{"formula": "As1 I1 Mg1 Zn1", "sg": "P3m1", "xc": "SevenNet-0 (machine-learned potential)", "cell volume V (4 atoms) [Å³]": 125.5}
{"formula": "Sc2TaNbO8", "sg": "I-4", "xc": "PBE", "cell volume V (24 atoms) [Å³]": 268.5}
{"formula": "rubidium germanide", "sg": "I41/acd", "xc": "r²SCAN", "cell volume V [Å³]": 2227, "number of formula units Z": 32}
{"formula": "SrNi2Zn2", "sg": "Fmmm", "xc": "MACE-MPA-0 (machine-learned potential)", "cell volume V [Å³]": 364.6, "number of atoms in the cell": 20, "volume per atom [Å³]": 18.23}